Simulation summary

compound & symmetry & functional & remark & result \\
\hline
Sc2TiO5 & Cmc21 & r2SCAN & - & shear modulus 71.3 GPa; Young's modulus 188 GPa; Poisson ratio 0.32; density 3.62 g/cm³; hydrostatic bulk modulus 172 GPa; universal anisotropy index 0.71 \\
amorphous Si75H20C5 at 2.280 g/cm³ & - & r²SCAN+rVV10 & a learned potential made the glass; the alloy has partly unmixed & harmonic heat capacity (100 K) 0.314 J/(g K); harmonic heat capacity (150 K) 0.486 J/(g K); harmonic heat capacity (200 K) 0.620 J/(g K); harmonic heat capacity (250 K) 0.718 J/(g K); harmonic heat capacity (300 K) 0.789 J/(g K); harmonic heat capacity (400 K) 0.881 J/(g K) \\